Task: estimate the DFT-r2SCAN result for Sn3CoHf5 in P63/mcm.
Answer: largest atomic moment 1.35 μB, magnetisation 0.05 T, size of the spin polarisation at Fermi level 11 % and lead of parallel spins over the best other order 16 meV per magnetic atom

Task: estimate the DFT-r2SCAN result for Ga2Ru3La5 in I213.
Answer: plasma frequency 1.95 eV, rms Fermi velocity 2.24 ×10⁵ m/s and resistivity times mean free path 30.6 ×10⁻¹⁶ Ω m²

Task: estimate the r2SCAN+rVV10 result for the NbK3S4(001) surface in Pnma (outermost layer KS, subsurface 2 S, Nb and 2 K, from the bulk band edges).
Answer: surface ionization energy 6.11 eV

Task: estimate the r2SCAN+U result for stibivanite (VSb2O5) in C2/c (at 300 K).
Answer: median speed (heat carriers along the worst direction) 1.2 km/s and median lifetime (heat carriers along the worst direction) 8.0 ps

Task: estimate the DFT-r2SCAN result for Cu6In in R-3.
Answer: bulk modulus 135 GPa

Task: estimate the DFT-r2SCAN result for InNbO3 in C2/m.
Answer: density 5.29 g/cm³, energy above competing phases 53 meV/atom and cohesive energy 5.77 eV/atom

Task: estimate the DFT-r2SCAN result for RhAgS2 in P21/m.
Answer: mean electron effective mass 0.32 electron masses

In the lab, MgTe (phase not stated) shows a cohesive energy of 2.86 eV per atom (heats of formation) and a formation enthalpy of -50 kcal/mol, or -1.08 eV/atom (298 K). In the lab, MgTe (wurtzite, P63mc) shows a density of 3.86 g/cm³ (calculated density).
Task: estimate the r2SCAN+rVV10 result for MgTe (magnesium telluride) in R-3m.
Answer: energy above hull 71 meV/atom, cohesive energy 3.12 eV/atom, density 3.81 g/cm³ and formation energy with spin-orbit coupling -0.949 eV/atom

Task: estimate the DFT-HSE06 result for CmBr2F in R3m.
Answer: calculated least direct gap 4.85 eV and calculated band gap with spin-orbit coupling 4.31 eV

Task: estimate the DFT-r2SCAN result for Ca2La2Pt3 in R-3m.
Answer: calculated band gap 0.00 eV

Q: What does DFT-PBEsol give for TiAgS2 in P63/mmc?
A: The net magnetic moment is 0.00 μB per atom.

Q: What does r2SCAN with spin–orbit coupling give for SnAg3P7 in P21/m (remark: The undoped crystal's own electrons and holes change the coefficient by 10 μV/K or more up to 10¹⁸ per cm³ at 600 K and up to 10¹⁹ at 900 K, and the second set's often at heavier doping and lower temperature too. Those values hang on the gap, and on giving electrons and holes the same relaxation time. r2SCAN usually makes a gap too narrow. HSE06 gives these bands a gap of 1.09 eV)?
A: The undoped Seebeck coefficient (600 K) is -144 μV/K and the undoped Seebeck coefficient (900 K) is -84 μV/K.

Q: What does DFT-r2SCAN give for Zn2NbTi in P4/mmm (-1% uniaxial deformation along [100])?
A: The lowest optical phonon at the zone centre (negative if imaginary) is 153.4 cm⁻¹.

Task: estimate the DFT-PBEsol result for Ac6N5F in C2/m.
Answer: density 9.90 g/cm³, energy above competing phases -21 meV/atom and states at Fermi level 0.23 per eV per atom

Q: What does DFT-r2SCAN give for Cu2CaF11 in I4/mcm?
A: The mean Bader basin volume (Ca) is 11.5 Å³, the mean Bader basin volume (Cu) is 7.0 Å³ and the mean Bader basin volume (F) is 13.8 Å³.

Q: What does DFT-r2SCAN give for AlPdMgBa in R3m?
A: The interband ε2 (3 eV) is 6.2 and the interband ε2 (5 eV) is 3.5.